orthorhombic CuGaTeSe (I2$_1$2$_1$2$_1$, orthorhombic), bismuth dopant on a selenium site; the study of a defect (r2SCAN+rVV10, against HSE06's band edges); E$_f$(defect) at E$_F$ = (E$_V$ + E$_C$)/2 for the most favorable chemical potentials: 1.29 eV
monoclinic Ca$_3$Mo$_2$O$_9$ (C2/c, monoclinic); HSE; high-frequency dielectric constant: 4.18; minimum optical phonon frequency at q = 0: -64 cm-1; maximum zone-center phonon frequency with LO-TO splitting: 918 cm-1
orthorhombic tungsten(VI) oxide (P2$_1$2$_1$2$_1$, orthorhombic), temperature: 600 K; r²SCAN; phonon frequency below which 50% of the heat is carried: 86 cm-1; phonon frequency below which 90% of the heat is carried: 343 cm-1
rhombohedral Sc$_4$Ni$_2$PtZn (R-3m, rhombohedral); r²SCAN; d ln M/d ln V: 5.63; bulk modulus: 112 GPa